Calculated properties

Crystal, Space group, Method, Result
Nb4Rh, I4/m, SevenNet-l3i5 (machine-learned potential), unit cell volume 177.6 Å³; number of atoms in the cell 10
CeSn3, Pm-3m, hybrid DFT (HSE06), volume of the unit cell (4 atoms) 106.9 Å³
Fr₂BaPbF₆, R3, PET-MAD-S 1.6 (machine-learned potential), "conventional cell volume (hexagonal axes, Z = 3) 727.1 Å³"
Li2O, P42/mnm, MACE-MPA-0 (machine-learned potential), conventional cell volume (Z = 2) 59.08 Å³; volume per atom 9.847 Å³
Ru4IrNi3, Fmm2, DFT-PBEsol, volume of the conventional unit cell 398.5 Å³; number of atoms in the cell 32; volume per atom 12.45 Å³
In3AlSbAs3, Pmm2, PET-OMAD-S (machine-learned potential), unit-cell volume 226.8 Å³; number of atoms in the cell 8
SrMg₂O₃, Immm, DFT (r2SCAN), cell volume V 146.5 Å³; number of formula units Z 2
BaNpO₃, Pm3̄m, DFT (r2SCAN), unit cell volume 87.20 Å³; number of formula units Z 1; volume per atom 17.44 Å³
LiScRhBi, F4̄3m, DFT (r2SCAN), unit cell volume (16 atoms) 279.5 Å³
PtTe, P6₃/mmc, PET-MAD-S 1.6 (machine-learned potential), cell volume (Z = 2) 87.61 Å³; volume per atom 21.90 Å³
CuTi5S10, P-1, DFT (r2SCAN), unit cell volume (Z = 1) 295.2 Å³
AlB₂, P6/mmm, DFT-PBEsol, cell volume V 25.49 Å³; number of atoms in the cell 3
BiVO₃, R3m, DFT-PBEsol, conventional cell volume (hexagonal axes) 183.6 Å³; number of formula units Z 3
Bi₂CoO₆, P4₂/mnm, r2SCAN+U, unit cell volume 229.3 Å³; number of formula units Z 2
Hf3Ge2SiN8, Pm, PET-OMat-S (machine-learned potential), cell volume V (Z = 1) 201.0 Å³
In4Al2PN5, P3m1, DFT-PBEsol, volume of the unit cell 180.9 Å³; number of atoms in the cell 12
Sc6In2CN, Fm-3m, PET-OMAD-S (machine-learned potential), unit-cell volume 709.2 Å³; number of atoms in the cell 40
SiPb, I4̄m2, DFT-PBE, unit-cell volume (Z = 2) 98.79 Å³
LaY₂Au₂Zn, I4mm, DFT-PBEsol, cell volume 559.3 Å³; number of formula units Z 4
Hf4Co2Cu, R-3m, MACE-MPA-0 (machine-learned potential), "volume of the conventional unit cell (hexagonal axes, Z = 3) 371.6 Å³"
TaAlCo₄, F4̄3m, DFT-PBEsol, unit cell volume 281.9 Å³; number of formula units Z 4; volume per atom 11.75 Å³
BaMgMn4As4, I-4m2, DFT (r2SCAN), conventional cell volume (20 atoms) 451.2 Å³; volume per atom 22.56 Å³
Tl₃Ag₂SbTe₄, C2/m, r2SCAN+rVV10, cell volume V 611.4 Å³; number of formula units Z 2
KSrBiF6, Cmcm, DFT (r2SCAN), volume of the unit cell (Z = 4) 585.7 Å³
ZrMoC2, R3m, r2SCAN+SOC, "unit-cell volume (hexagonal axes, 24 atoms) 346.7 Å³"
YPd₅Sn, P4/mmm, WC, conventional cell volume 124.3 Å³; number of formula units Z 1; volume per atom 17.75 Å³
CrB-type TaB, -, DFT-PBEsol, cell volume V 89.00 Å³; number of formula units Z 4
CoPdSi₂, Pmc2₁, DFT (r2SCAN), cell volume 104.2 Å³; number of formula units Z 2; volume per atom 13.02 Å³
wurtzite AlP, P6₃mc, DFT (r2SCAN), conventional cell volume (4 atoms) 81.97 Å³
cubic LaFeO₃, Pm3̄m, DFT-PBE, unit cell volume (Z = 1) 58.42 Å³
LiMgGa₁₀O₁₆, C222₁, DFT (r2SCAN), unit cell volume (112 atoms) 1140 Å³
TiN2, I4/mcm, DFT-PBE, unit-cell volume (12 atoms) 100.3 Å³; volume per atom 8.360 Å³